At the hybrid DFT (HSE06) level, a carbon-on-oxygen substitution (CO) in a-Ta–O (28.6 at.% Ta and 71.4 at.% O) (mean over sites) (remark: this method missed its lab check; a learned potential made the glass) shows a vertical defect level above Ev, charge state -1 to 0 of 1.69 eV, a vertical defect level below Ec, charge state -1 to 0 of 3.20 eV, a vertical defect level above Ev, charge state -1 to -2 of 4.16 eV, a vertical defect level below Ec, charge state -1 to -2 of 0.73 eV, a vertical defect level above Ev, charge state -2 to -1 of 2.05 eV and a vertical defect level below Ec, charge state -2 to -1 of 2.83 eV.
At the hybrid DFT (HSE06) level, a hydrogen-on-oxygen substitution (HO) in a-Si–N–O (40 at.% Si, 40 at.% N and 20 at.% O) (mean over sites) (remark: this method missed its lab check in oxides; a learned potential made the glass) shows a vertical defect level above Ev, charge state 0 to +1 of 0.73 eV, a vertical defect level below Ec, charge state 0 to +1 of 4.09 eV, a vertical defect level above Ev, charge state 0 to -1 of 4.45 eV and a vertical defect level below Ec, charge state 0 to -1 of 0.36 eV.
At the hybrid DFT (HSE06) level, Mn on Zr's site in amorphous Zr2Al2O7 (mean over sites) (remark: this method missed its lab check; a learned potential made the glass; only 1 of 6 sites gave a value) shows a vertical defect level above Ev, charge state 0 to +1 of -0.28 eV and a vertical defect level below Ec, charge state 0 to +1 of 5.25 eV.
According to hybrid DFT (HSE06), interstitial Cu in amorphous LaAlO3 (mean over sites) (remark: this method missed its lab check; a learned potential made the glass) has a vertical defect level above Ev, charge state 0 to +1 of 2.38 eV, a vertical defect level below Ec, charge state 0 to +1 of 2.89 eV, a vertical defect level above Ev, charge state 0 to -1 of 5.03 eV, a vertical defect level below Ec, charge state 0 to -1 of 0.25 eV, a vertical defect level above Ev, charge state -1 to 0 of 2.04 eV and a vertical defect level below Ec, charge state -1 to 0 of 3.23 eV.
At the hybrid DFT (HSE06) level, a europium-on-aluminum substitution (EuAl) in a-Al–O (40 at.% Al and 60 at.% O) (mean over sites) (remark: this method missed its lab check; a learned potential made the glass) shows a vertical defect level above Ev, charge state 0 to -1 of 5.11 eV, a vertical defect level below Ec, charge state 0 to -1 of 0.35 eV, a vertical defect level above Ev, charge state -1 to 0 of 2.45 eV and a vertical defect level below Ec, charge state -1 to 0 of 3.01 eV.
At the hybrid DFT (HSE06) level, an interstitial nitrogen atom (N_i) in a-Hf–O (33.3 at.% Hf and 66.7 at.% O) (mean over sites) (remark: this method missed its lab check; a learned potential made the glass) shows a vertical defect level above Ev, charge state -2 to -1 of 0.63 eV, a vertical defect level below Ec, charge state -2 to -1 of 4.99 eV, a vertical defect level above Ev, charge state -2 to -3 of 4.29 eV, a vertical defect level below Ec, charge state -2 to -3 of 1.33 eV, a vertical defect level above Ev, charge state -3 to -2 of 1.35 eV and a vertical defect level below Ec, charge state -3 to -2 of 4.27 eV.
According to hybrid DFT (HSE06), Y on In's site in amorphous In2O3 (mean over sites) (remark: this method missed its lab check; a learned potential made the glass; only 3 of 6 sites gave a value) has a vertical defect level above Ev, charge state +1 to 0 of 2.08 eV and a vertical defect level below Ec, charge state +1 to 0 of 0.08 eV.
According to hybrid DFT (HSE06), a tellurium-on-zirconium substitution (TeZr) in a-Zr–O (33.3 at.% Zr and 66.7 at.% O) (mean over sites) (remark: this method missed its lab check; a learned potential made the glass) has a vertical defect level above Ev, charge state 0 to +1 of 0.46 eV, a vertical defect level below Ec, charge state 0 to +1 of 4.75 eV, a vertical defect level above Ev, charge state -1 to 0 of 2.38 eV and a vertical defect level below Ec, charge state -1 to 0 of 2.83 eV.
According to hybrid DFT (HSE06), a fluorine-on-oxygen substitution (FO) in a-Al–N–O (42.9 at.% Al, 14.3 at.% N and 42.9 at.% O) (mean over sites) (remark: this method missed its lab check in oxides; a learned potential made the glass; only 3 of 6 sites gave a value) has a vertical defect level above Ev, charge state 0 to +1 of 1.85 eV and a vertical defect level below Ec, charge state 0 to +1 of 2.74 eV.